{"compound": "Bi2ILuO4", "space_group": "P4/mmm", "method": "r²SCAN+rVV10", "ΔEf [eV/atom]": -2.12}
{"compound": "YCo2Ni3P3", "space_group": "Cmcm", "method": "DFT-r2SCAN", "ΔEf [eV/atom]": -0.79}
{"compound": "Nb2CrB6", "space_group": "P6/mmm", "system": "no spin", "method": "DFT-r2SCAN", "ΔEf [eV/atom]": -0.56}
{"compound": "Na5S2Br", "space_group": "P3m1", "method": "r²SCAN+rVV10", "ΔEf [eV/atom]": -1.34}